DFT results

crystal & space group & theory & wavenumber ν̃ of the most intense IR line [cm-1] & intensity of the strongest IR band [km/mol] & total integrated IR intensity [km/mol] & ω$_{LO}$,max [cm-1] \\
\hline
BaTb$_2$PdO$_5$ & #127 & DFT (r2SCAN) & 602 & 1410 & 6917 & 707 \\
Dy$_2$Se$_3$ & Pnma & DFT (r2SCAN) & 142 & 341 & 1333 & 211 \\
AlMnF$_5$ & C2/c & r²SCAN+U and HSE06 & 653 & 598 & 2275 & 792 \\
Mg2In2Se5 & P-3m1 & r²SCAN+rVV10 and r²SCAN & 212 & 1180 & 2476 & 292 \\
SiSeS & Ima2 & r²SCAN+rVV10 and r²SCAN & 447 & 668 & 1045 & 589 \\
YBi2O4Cl & P4/mmm & DFT (r2SCAN) & 285 & 4228 & 6975 & 554 \\
CuBaO$_2$ & Cmcm & r²SCAN and HSE06 & 366 & 578 & 1801 & 546 \\
Ru$_2$Ca$_4$O$_9$ & P2$_1$/c & r²SCAN and HSE06 & 555 & 2213 & 18550 & 775 \\